Calculated properties

Crystal	Space group	Method	Result
SiGe$_4$C	#156	DFT-r2SCAN	unit cell volume (6 atoms) 112.4 Å³
AgInS$_2$	#166	PET-OMAD-S (machine-learned potential)	unit cell volume (hexagonal axes, 12 atoms) 229.8 Å³
MgBeHg$_6$S$_8$	#216	DFT-r2SCAN	unit cell volume 1529 Å³; number of atoms in the cell 64; volume per atom 23.90 Å³
Mo$_3$Al	#221	DFT-r2SCAN	unit cell volume 61.72 Å³; number of formula units Z 1; volume per atom 15.43 Å³
TaPt$_3$Se$_8$	#12	HSE06+D3(BJ)	unit cell volume 488.0 Å³; number of atoms in the cell 24
PtRu$_3$	#221	AM05+SOC	unit cell volume 54.18 Å³; number of formula units Z 1; volume per atom 13.54 Å³
Sr$_2$CdBiSb	#36	DFT-HSE06	unit cell volume (20 atoms) 694.0 Å³
Na3Li3Zn2NiO6	P31m	DFT-PBEsol	unit cell volume (Z = 1) 161.3 Å³; volume per atom 10.75 Å³
RbCu$_4$P$_3$	#166	DFT-r2SCAN	unit cell volume (hexagonal axes, 24 atoms) 429.0 Å³
Ni$_7$PdSe$_8$	#164	SevenNet-l3i5 (machine-learned potential)	unit cell volume 253.5 Å³; number of atoms in the cell 16
MgMoTeO$_6$	#18	r2SCAN+rVV10	unit cell volume 232.6 Å³; number of formula units Z 2
K$_2$InGaTe$_4$	#5	DFT-HSE06	unit cell volume (48 atoms) 1871 Å³
TaCu$_5$	#123	rev-vdW-DF2	unit cell volume (Z = 1) 76.09 Å³
Hf$_4$Zn$_2$Sn$_5$	#10	DFT-r2SCAN	unit cell volume (11 atoms) 232.3 Å³
BaSrZr$_2$O$_6$	#123	DFT-PBE	unit cell volume 150.1 Å³; number of formula units Z 1
CsMnP$_3$O$_9$	#188	PBE+U	unit cell volume 439.0 Å³; number of formula units Z 2; volume per atom 15.68 Å³